Simulation summary

Compound, Symmetry, Case, Method, Remark, Result
Pd2SbTe, P-6m2, -, r²SCAN+rVV10, -, "plasma frequency along the a axis 5.69 eV; ħω_p,b 5.69 eV; plasma frequency for light polarized along c 5.39 eV; free-carrier plasma frequency along the direction where it is highest 5.69 eV"
monoclinic Y₂Mg₃Pd₂, "C2/m, #12", -, r2SCAN, -, Y 4d orbital occupancy per atom 2.3; normalized first moment of the occupied Y 4d projected density of states about EF -1.87 eV; Pd 4d orbital occupancy per atom 9.5; normalized first moment of the occupied Pd 4d projected density of states about EF -3.45 eV
monoclinic NaReCl₆, "C2/m, #12", -, r²SCAN+rVV10, has imaginary modes; without LO-TO splitting, highest-frequency Γ mode without LO–TO splitting 380 cm⁻¹
trigonal In₂AlP₂Sb, "P3m1, #156", -, PET-MAD-S 1.6 (machine-learned potential), -, "isotropic average of the lattice thermal conductivity tensor at room temperature 28.96 W/(m·K); lattice thermal conductivity perpendicular to the c axis at room temperature 32.45 W/(m·K); κph ∥ c at room temperature 21.98 W/(m·K); isotopically pure lattice thermal conductivity κ_pure at room temperature, averaged over x, y and z 29.23 W/(m·K)"
B substituting for Si at the C54-TiSi₂(311)/Si(111) interface, -, 1.3×10¹⁴ cm⁻², HSE06, another sort of site lies lower; a nearly equal site gives another shift; the contact is strongly strained; the reference site may not be converged; a lone dopant may differ; an idealized interface; the same calculation in r2SCAN failed its lab check, energy change on moving the impurity from bulk silicon to the interface -0.94 eV; dopant energy at the interface minus that in bulk C54-TiSi₂ -1.90 eV; partition energy between C54-TiSi₂ and Si (E in C54-TiSi₂ minus E in Si) 0.96 eV
cubic Ta₂NiH₃, "Fd3̄m, #227", -, r2SCAN, -, calculated Eg 0.00 eV
(H3O)Fe2O(AsF5)(AsF6)3F2, C2/m, -, r²SCAN+U+rVV10, -, E(lowest non-FM order) − E(FM) -228 meV per magnetic atom
tetragonal Ba₂AuTe₂F₂, "P4̄m2, #115", calculated at 300 K, r²SCAN+rVV10, -, median mean free path of heat-carrying phonons 36 nm; median vg of heat-carrying phonons 1.7 km/s; median relaxation time of heat-carrying phonons 20 ps